Calculated properties

When Pd12CuB4 (space group Im-3) is calculated with DFT (r2SCAN), the reflectivity (450 nm) is 46 %, the reflectivity (550 nm) is 57 %, the reflectivity (633 nm) is 57 % and the reflectivity (650 nm) is 57 %.
When tetragonal Pt<sub>4</sub>Pd<sub>2</sub>La<sub>2</sub>Si (space group I4/mmm, No. 139) is calculated with DFT (r2SCAN), the reflectivity (450 nm) is 48 %, the reflectivity (550 nm) is 50 %, the reflectivity (633 nm) is 55 % and the reflectivity (650 nm) is 56 %.